Computed values

KTlTeSe4 (Cm); r2SCAN+rVV10; Vzz at the K nucleus -0.85 ×10²¹ V/m²; ηQ(K) 0.46; absolute value of the nuclear quadrupole coupling constant of potassium 1.24 MHz; position of the highest-frequency peak in the potassium NQR spectrum 0.640 MHz; Vzz at the Tl nucleus -6.96 ×10²¹ V/m²; ηQ(Tl) 0.24
cubic Na6VH8 (Fm-3m); r2SCAN; Vzz at the Na nucleus 1.31 ×10²¹ V/m²; ηQ(Na) 0.60; absolute value of the nuclear quadrupole coupling constant of sodium 3.29 MHz; position of the highest-frequency peak in the sodium NQR spectrum 1.74 MHz; Vzz at the V nucleus -0.012 ×10²¹ V/m²; ηQ(V) 0.00
BaAu2SnBi (P21/m); r2SCAN+rVV10; Vzz at the Bi nucleus -42.5 ×10²¹ V/m²; ηQ(Bi) 0.06; absolute value of the nuclear quadrupole coupling constant of bismuth 433 MHz; position of the highest-frequency peak in the bismuth NQR spectrum 72.2 MHz
hexagonal Mg3Pd2AuGa3 (P-62m); r2SCAN; Vzz at the Mg nucleus -0.76 ×10²¹ V/m²; ηQ(Mg) 0.08; absolute value of the nuclear quadrupole coupling constant of magnesium 3.66 MHz; position of the highest-frequency peak in the magnesium NQR spectrum 1.10 MHz; Vzz at the Pd nucleus 2.61 ×10²¹ V/m²; ηQ(Pd) 0.00
cubic Zr7Zn (Fm-3m); r2SCAN; Vzz at the Zn nucleus 0.00 ×10²¹ V/m²
Ba2PbOsO6 (P-1); r2SCAN; Vzz at the Ba nucleus -5.06 ×10²¹ V/m²; ηQ(Ba) 0.93; absolute value of the nuclear quadrupole coupling constant of barium 28.8 MHz; position of the highest-frequency peak in the barium NQR spectrum 16.4 MHz; Vzz at the Pb nucleus 2.58 ×10²¹ V/m²
monoclinic Rb2UBr5F (Cm); r2SCAN+U; Vzz at the F nucleus 1.66 ×10²¹ V/m²; ηQ(F) 0.03
hexagonal CaSc3 (P-6m2); r2SCAN; Vzz at the Ca nucleus -4.96 ×10²¹ V/m²; ηQ(Ca) 0.00; absolute value of the nuclear quadrupole coupling constant of calcium 4.89 MHz; position of the highest-frequency peak in the calcium NQR spectrum 1.05 MHz
tetragonal NaBaAgSnSe4 (I-4); r2SCAN+rVV10; Vzz at the Se nucleus 28.9 ×10²¹ V/m²; ηQ(Se) 0.23
ZrPd7 (I4/mmm); r2SCAN; Vzz at the Zr nucleus -0.63 ×10²¹ V/m²; ηQ(Zr) 0.00; absolute value of the nuclear quadrupole coupling constant of zirconium 2.69 MHz; position of the highest-frequency peak in the zirconium NQR spectrum 0.807 MHz
tetragonal SrMnSb2 (P4/nmm); r2SCAN+rVV10; Vzz at the Sr nucleus -0.28 ×10²¹ V/m²; ηQ(Sr) 0.00; absolute value of the nuclear quadrupole coupling constant of strontium 2.03 MHz; position of the highest-frequency peak in the strontium NQR spectrum 0.339 MHz; Vzz at the Mn nucleus 1.15 ×10²¹ V/m²; ηQ(Mn) 0.00
wolframite nickel tungstate; r2SCAN+U; Vzz at the Ni nucleus -0.47 ×10²¹ V/m²; ηQ(Ni) 0.22; absolute value of the nuclear quadrupole coupling constant of nickel 1.84 MHz; position of the highest-frequency peak in the nickel NQR spectrum 0.928 MHz; Vzz at the W nucleus 18.8 ×10²¹ V/m²; ηQ(W) 0.49